Computed values

r²SCAN+rVV10 shifted to the HSE06 gap run on rhombohedral CsSmSe2 in #166 finished: refractive index at 589 nm (across c) = 2.48, refractive index at 589 nm (along c) = 2.36
r²SCAN+rVV10 shifted to the HSE06 gap run on monoclinic RbTl2In3Br6 in #12 finished: refractive index at 589 nm (at 7° from a) = 2.35, refractive index at 589 nm (nearly perpendicular to the ab plane) = 2.36, refractive index at 589 nm (along b) = 2.37
r²SCAN+rVV10 shifted to the HSE06 gap run on tetragonal Rb2ZrBr2Cl4 in #139 finished: refractive index at 589 nm (across c) = 1.85, refractive index at 589 nm (along c) = 1.91
r²SCAN+U shifted to the HSE06 gap run on monoclinic MnH2Se2O8 in #14 finished: refractive index at 589 nm (along b) = 1.71, refractive index at 589 nm (at 20° from a) = 1.73, refractive index at 589 nm (at 40° from c) = 1.75